BaSr3Bi2O in I4mm, temperature: 600, bands: hse06, carriers: electrons, doping: 19 | r²SCAN's bands fitted to HSE06's (with spin-orbit coupling) | input bandgap (HSE06+SOC) 0.68 eV
α-AgMgSb, temperature: 900, bands: hse06, carriers: holes, doping: 19 | r²SCAN's bands fitted to HSE06's (with spin-orbit coupling) | input bandgap (HSE06+SOC) 0.32 eV
monoclinic CuBSeS in Cc | r²SCAN's bands fitted to HSE06's (with spin-orbit coupling) | input bandgap (HSE06+SOC) 2.36 eV